First-principles data

According to r2SCAN with HSE06 band edges, the point defect Si_O in rhombohedral IGZO (ZnInGaO₄) [R3m] (Wyckoff position 3a at (0, 0, 0.92), chemical potentials most favourable to the defect) (remark: further charges may be stable) has a formation energy at the VBM for charge state +4 of -5.44 eV.